Simulation summary

C40 NbGe2, at 600 K by r2SCAN meta-GGA => phonon frequency below which 50% of the heat is carried 84 cm⁻¹, phonon frequency below which 90% of the heat is carried 181 cm⁻¹
Na4MgGe2Se6 in #5, at 300 K by r2SCAN meta-GGA => phonon frequency below which 50% of the heat is carried 39 cm⁻¹, phonon frequency below which 90% of the heat is carried 83 cm⁻¹
AgCu2NbSe4 in P-42m, at 600 K by r2SCAN+rVV10 => phonon frequency below which 50% of the heat is carried 26 cm⁻¹, phonon frequency below which 90% of the heat is carried 58 cm⁻¹
Hf2FePtBi2 in I-42d, at 600 K by r2SCAN meta-GGA => phonon frequency below which 50% of the heat is carried 47 cm⁻¹, phonon frequency below which 90% of the heat is carried 107 cm⁻¹
Nb3S4 in P63/m, at 300 K by r2SCAN meta-GGA => phonon frequency below which 50% of the heat is carried 79 cm⁻¹, phonon frequency below which 90% of the heat is carried 142 cm⁻¹
ZnInGaS4 in #82, at 300 K by r2SCAN meta-GGA => phonon frequency below which 50% of the heat is carried 43 cm⁻¹, phonon frequency below which 90% of the heat is carried 71 cm⁻¹
Ba2YBiO6 in #12, at 300 K by r2SCAN meta-GGA => phonon frequency below which 50% of the heat is carried 76 cm⁻¹, phonon frequency below which 90% of the heat is carried 273 cm⁻¹
MgTi2O2(PO4)2 in #14, at 300 K by r2SCAN meta-GGA => phonon frequency below which 50% of the heat is carried 79 cm⁻¹, phonon frequency below which 90% of the heat is carried 234 cm⁻¹
SrGa2B2O7 in #63, at 300 K by r2SCAN meta-GGA => phonon frequency below which 90% of the heat is carried 272 cm⁻¹
CuFeO(PO4) in #62, at 300 K by r2SCAN+U => phonon frequency below which 50% of the heat is carried 68 cm⁻¹, phonon frequency below which 90% of the heat is carried 182 cm⁻¹
CrBON in #26, at 600 K by r2SCAN meta-GGA => phonon frequency below which 50% of the heat is carried 196 cm⁻¹, phonon frequency below which 90% of the heat is carried 518 cm⁻¹
Ba3Ga2N4 in #52, at 300 K by r2SCAN meta-GGA => phonon frequency below which 50% of the heat is carried 53 cm⁻¹, phonon frequency below which 90% of the heat is carried 257 cm⁻¹
CdGaSbS in R3m, at 300 K by r2SCAN+rVV10 => phonon frequency below which 50% of the heat is carried 35 cm⁻¹, phonon frequency below which 90% of the heat is carried 77 cm⁻¹
NiGa2TeO6 in #15, at 300 K by r2SCAN+U => phonon frequency below which 50% of the heat is carried 55 cm⁻¹, phonon frequency below which 90% of the heat is carried 146 cm⁻¹
BaCaVO(PO4)2 in P21/c, at 300 K by r2SCAN+U => phonon frequency below which 50% of the heat is carried 51 cm⁻¹, phonon frequency below which 90% of the heat is carried 272 cm⁻¹
InPSeS3 in P1, at 300 K by r2SCAN+rVV10 => phonon frequency below which 50% of the heat is carried 35 cm⁻¹, phonon frequency below which 90% of the heat is carried 58 cm⁻¹